r2SCAN+SOC gives orthorhombic CuHg2InS4 in Pmn21, orthorhombic (remark: The undoped crystal's own electrons and holes change the coefficient by 10 μV/K or more up to 10¹⁹ per cm³ at 300 K, up to 10²⁰ at 600 K and up to 10²⁰ at 900 K, and the second set's often at heavier doping and lower temperature too. Those values, of which some even have their sign reversed, hang on the gap, and on giving electrons and holes the same relaxation time. r2SCAN usually makes a gap too narrow. HSE06 gives these bands a gap of 0.73 eV) a Seebeck coefficient along a at zero doping and T = 300 K of -78 μV K⁻¹, a Seebeck coefficient along a at zero doping and T = 600 K of -78 μV K⁻¹, a Seebeck coefficient along a at zero doping and T = 900 K of -80 μV K⁻¹, a Seebeck tensor component Sbb at 300 K without doping of -76 μV K⁻¹, a Seebeck tensor component Sbb at 600 K without doping of -76 μV K⁻¹ and a Seebeck tensor component Sbb at 900 K without doping of -78 μV K⁻¹. strained cells' levels (r2SCAN, without spin-orbit coupling) gives CuAuWTe4 in Ama2 a deformation potential E_def of the valence band of 2.0 eV. hybrid DFT (HSE06) predicts that a Pt_{Zn} center in rhombohedral O6PtSr3Zn in R-3c, rhombohedral has a (+2/0) charge transition level above the VBM of 0.55 eV, a (+2/0) charge transition level below the CBM of 3.84 eV, a (0/-1) charge transition level above the VBM of 3.30 eV, a (0/-1) charge transition level below the CBM of 1.10 eV, a (-1/-2) charge transition level above the VBM of 3.82 eV and a (-1/-2) charge transition level below the CBM of 0.57 eV. DFT (r2SCAN) gives tetragonal GeLa2Pt4Zn3 in P-4m2, tetragonal a worst-axis ρ0λ of 31.9 ×10⁻¹⁶ Ω m².